Simulation summary

Task: estimate the r²SCAN result for ScPd₄Ga₂Al (space group #166).
Answer: volume of the unit cell (hexagonal axes) 363.8 Å³ and number of atoms in the cell 24

Task: estimate the r²SCAN result for VPd₂Cd (space group #65).
Answer: volume of the conventional unit cell 122.9 Å³ and number of formula units Z 2

Task: estimate the r²SCANh result for CuAlSnSe₄ (space group #82).
Answer: unit cell volume 352.5 Å³ and number of atoms in the cell 14

Q: What does GGA-PBE give for 2H-BaMnO₃ (space group #194) (remark: not the ground state)?
A: The cell volume is 141.5 Å³ and the number of atoms in the cell is 10.

Task: estimate the r²SCAN+rVV10 result for AlPS4 (space group I222).
Answer: unit cell volume (12 atoms) 292.0 Å³ and volume per atom 24.33 Å³

Q: What does r²SCAN give for Sr₂CaPd₄Sn₃ (space group #115)?
A: The cell volume V is 240.8 Å³ and the number of formula units Z is 1.

Task: estimate the r²SCAN result for MgAgSn (space group #139).
Answer: unit cell volume 260.2 Å³ and number of formula units Z 4

Q: What does r²SCAN+rVV10 give for Tl₂HfSb₂O₆ (space group #12)?
A: The volume of the conventional unit cell (Z = 2) is 382.1 Å³.

Task: estimate the GGA-PBEsol result for CsLiSnBr5Cl (space group P1).
Answer: unit cell volume (9 atoms) 322.2 Å³ and volume per atom 35.80 Å³

Q: What does GGA-PBEsol give for GaAlAsN (space group #8)?
A: The unit cell volume is 376.9 Å³ and the number of formula units Z is 6.

Task: estimate the GGA-PBEsol result for IrAg₃ (space group #65).
Answer: volume of the unit cell (Z = 2) 126.3 Å³

Task: estimate the r²SCAN result for LaScIr (space group #129).
Answer: cell volume V 143.0 Å³ and number of atoms in the cell 6

Q: What does DFT-LDA give for AlRh (space group #65)?
A: The volume of the conventional unit cell is 51.52 Å³ and the number of formula units Z is 2.

Q: What does r²SCAN give for Mg7Al13 (space group P-3m1)?
A: The unit cell volume is 377.2 Å³ and the number of formula units Z is 1.

Task: estimate the r²SCAN+rVV10 result for Y₆Se₅ (space group #12).
Answer: unit cell volume (Z = 2) 549.6 Å³

Q: What does r²SCAN-L give for Hf₃B₄ (space group #71)?
A: The unit-cell volume (14 atoms) is 162.3 Å³.